Computed values

## marcasite-type RuP₂
PET-OMAD results
(∂P/∂T)_V at 300 K (MLIP): 2.73 MPa/K

## LuTl₃ (No. 221)
PET-MAD results
(∂P/∂T)_V at 300 K (MLIP): 3.16 MPa/K

## CaIrSi₃ (No. 107)
PET-OMat results
(∂P/∂T)_V at 300 K (MLIP): 3.28 MPa/K

## NaTlBi₂ (No. 123)
PET-OMAD results
(∂P/∂T)_V at 300 K (MLIP): 2.90 MPa/K

## Y2CoCH2 (Immm)
PET-OMat results
(∂P/∂T)_V at 300 K (MLIP): 2.99 MPa/K

## TiTaW2 (Fm-3m)
PET-OMAD results
(∂P/∂T)_V at 300 K (MLIP): 4.24 MPa/K

## PaTaRe₂ (No. 225)
PET-OMat results
(∂P/∂T)_V at 300 K (MLIP): 4.33 MPa/K

## NaPb₃ (No. 221)
PET-OMAD results
(∂P/∂T)_V at 300 K (MLIP): 3.14 MPa/K

## Na2AuBi (Cmcm)
PET-OMAD results
(∂P/∂T)_V at 300 K (MLIP): 2.71 MPa/K

## ScNi2Pb (Fm-3m)
PET-OMAD results
(∂P/∂T)_V at 300 K (MLIP): 6.67 MPa/K

## PrOs2B2 (Fddd)
PET-OMat results
(∂P/∂T)_V at 300 K (MLIP): 1.68 MPa/K

## Al₃VO₇ (No. 160)
PET-OMat results
(∂P/∂T)_V at 300 K (MLIP): 0.63 MPa/K

## CaAgGe (No. 189)
PET-OMAD results
(∂P/∂T)_V at 300 K (MLIP): 4.69 MPa/K

## La₃Cu₃Sb₄ (No. 220)
PET-MAD results
(∂P/∂T)_V at 300 K (MLIP): 2.79 MPa/K

## HfZr₂Ti (No. 187)
PET-OMAD results
(∂P/∂T)_V at 300 K (MLIP): 1.81 MPa/K

## MnWO3F3 (P1)
PET-OMat results
(∂P/∂T)_V at 300 K (MLIP): 1.33 MPa/K